| Formula | Space group | Method | Result | lab value |
|---|---|---|---|---|
| Ga2Mg2Te2S3 | P-3m1 | HSE06 | electronic permittivity 6.28; refractive index 2.51; birefringence 0.186; reflectance below the gap 0.185; electronic polarisability 32.8 Å³ per formula unit | - |
| SrBaTeSe | R3m | r²SCAN and r²SCAN+rVV10 | electronic permittivity 5.15; ionic permittivity 5.90; refractive index 2.27; birefringence 0.001; reflectance below the gap 0.151; electronic polarisability 20.2 Å³ per formula unit | - |
| SrCaGe2N4 | I-4 | r2SCAN | electronic permittivity 5.25; ionic permittivity 9.38; refractive index 2.29; birefringence 0.091; reflectance below the gap 0.154; electronic polarisability 15.4 Å³ per formula unit | - |
| beta-arsenic telluride | - | r²SCAN and r²SCAN+rVV10 | electronic permittivity 49.8; refractive index 7.06; birefringence 2.119; reflectance below the gap 0.565; electronic polarisability 31.9 Å³ per formula unit; highest polar longitudinal frequency 188 cm-1 | As2Te3 (phase not stated): refractive index 3.8 (film, wavelength 1-8 um) |